Compound; Space group; Functional; E_f [eV atom⁻¹]
orthorhombic intermetallic ScRuRhIn; Pmmm; DFT (r2SCAN); -0.7
Zr4BeSiB6; P-6m2; DFT (r2SCAN); -0.8
monoclinic intermetallic Ba2Ga; C2/m; optB86b-vdW; -0.3
tetragonal intermetallic ScHfCuZn; P4mm; DFT (r2SCAN); -0.2
cubic technetium trioxide; Pm-3m; DFT (r2SCAN); -1.4
monoclinic intermetallic La8InGa2; C2/m; DFT (r2SCAN); -0.3
cubic intermetallic HfAuIn; F-43m; MS0; -0.6
tetragonal intermetallic ZrNi2Al5; I4/mmm; DFT (r2SCAN); -0.6
NpPd2Ge2; I4/mmm; DFT (r2SCAN); -0.7
Sc3CuO; Cmcm; DFT (r2SCAN); -1.4
rhombohedral KVS2O8; R-3; r2SCAN+U; -2.0
tetragonal intermetallic Ti4CoHg3; P4/mmm; r2SCAN+rVV10; -0.2